Computed values

We ran r2SCAN on Sc₂MgIn [#47] and found that its average Bader charge of Sc is 1.08 e and its average Bader charge of In is -1.97 e.
When YCoCuGe₂ [#119] is calculated with r2SCAN+SOC, the Co orbital magnetic moment (spin quantization axis along c) is 0.073 μ_B, the Cu orbital magnetic moment (spin quantization axis along c) is 0.006 μ_B, the orbital moment of Co for a-axis magnetisation is 0.065 μ_B and the orbital moment of Cu for a-axis magnetisation is 0.001 μ_B.
We ran HSE06 on KZn4P3 [R-3m] and found that its calculated smallest direct gap is 1.382 eV.
When NbReSi(110) surface [#46] (outermost layer Nb, subsurface ReSi) is calculated with r2SCAN, the work function is 3.92 eV.
When Ca₃MgPt₃ [#63] is calculated with r2SCAN, the average Bader charge of Ca is 1.37 e, the average Bader charge of Mg is 1.43 e and the average Bader charge of Pt is -1.84 e.
When RhF₃ [#36] is calculated with r2SCAN shifted to the HSE06 gap, the refractive index extrapolated to infinite wavelength is 2.09, the ε_∞ is 4.36, the refractive index n (λ = 589 nm) is 2.28, the birefringence Δn at long wavelengths is 0.025, the birefringence at a wavelength of 589 nm is 0.030 and the V_d is 5.7.
We ran r2SCAN+D3(BJ)-ATM on the point defect Va_{Mo} (q = 0) in MoPd₅ [#65] (36-atom supercell, Mo-rich conditions) and found that its formation enthalpy is 1.07 eV.
When CdO(100) on SnO₂(100), fit 2 is calculated with r2SCAN+rVV10, the work of separation per unit area is 0.705 J/m^2, the d_min (film–substrate) is 2.05 angstrom and the interface dipole potential is -2.21 eV.